Calculated properties

compound  space group  case  functional  result  lab value
AgIn3Sb2Te2  P-4m2  -  r²SCAN+rVV10  1D u_rms(Ag) at 0 K 0.055 Å; 1D u_rms(In) at 0 K 0.044 Å; 1D u_rms(Sb) at 0 K 0.041 Å; 1D u_rms(Te) at 0 K 0.043 Å  -
Sc4Pd3Al intermetallic  No. 123  -  r2SCAN  intraband plasma frequency 5.07 eV; RMS Fermi velocity 5.54 ×10⁵ m/s; ρλ 11.3 ×10⁻¹⁶ Ω m²; plasma frequency along the direction where it is lowest 4.35 eV; ħω_p (max) 5.39 eV; ρλ product along the best axis 10.2 ×10⁻¹⁶ Ω m²  -
Tl3Ac2ScSe6  C2/m  -  r²SCAN+rVV10  electric field gradient V_zz at Sc 1.03 ×10²¹ V/m²; η_Q(Sc) 0.22; absolute value of the nuclear quadrupole coupling constant of scandium 5.50 MHz; highest-frequency Sc NQR line 1.17 MHz; electric field gradient V_zz at Ac 11.9 ×10²¹ V/m²; η_Q(Ac) 0.29  -
Hf2VTa2C5 (hafnium vanadium tantalum carbide)  No. 8  -  SCAN+rVV10  D(E) averaged from about 0.4 eV below to about 0.4 eV above E_F 0.306 states/eV per atom  -
Au2Bi2Ge  No. 2  (110) face, 7.7 Å slab  HLE17  vacuum work function 4.7 eV  -
B2Cu2O6Sr  No. 121  -  r²SCAN+U  absolute value of the nuclear quadrupole coupling constant of copper 46.9 MHz; highest-frequency Cu NQR line 23.7 MHz; electric field gradient V_zz at B 2.60 ×10²¹ V/m²; η_Q(B) 0.06; absolute value of the nuclear quadrupole coupling constant of boron 2.55 MHz; highest-frequency B NQR line 1.28 MHz  -
Au2Ga2SSe3  No. 5  at T = 300 K  r2SCAN  percentage ratio of third-order to harmonic forces under classical thermal sampling 21; percent 4-phonon contribution to τ⁻¹ of heat-carrying phonons 17; Wigner coherence term as a percentage of total κ_L 8  -
F6Li8S  No. 148  -  PBEsol  lowest zone-center optical phonon frequency (negative if imaginary) 131.7 cm⁻¹; ⟨ε_∞⟩ 2.420; static refractive index n(0) averaged over directions 1.556; extraordinary minus ordinary refractive index 0.003  -
AlN (aluminum nitride)  No. 136  -  SCAN+rVV10  calculated band gap 4.5 eV  AlN (P63mc): band gap = 6.1 eV
NaMgF3 (sodium magnesium fluoride)  No. 62  at T = 300 K  r2SCAN  κ_ph ∥ a 3.6 W/m·K; κ_lat (b axis) 3.9 W/m·K; κ_L,c 3.9 W/m·K  -
S2SbSe3Sn6  No. 12  -  r²SCAN+rVV10  mean net atomic charge of Sn from Bader analysis 0.88 e; mean net atomic charge of Sb from Bader analysis -0.57 e; mean net atomic charge of Se from Bader analysis -0.88 e; mean net atomic charge of S from Bader analysis -1.03 e  -
Sr4Ti3IrO12 (strontium titanium iridium oxide)  No. 83  -  r2SCAN  elastic stiffness C16 -2.5 GPa  -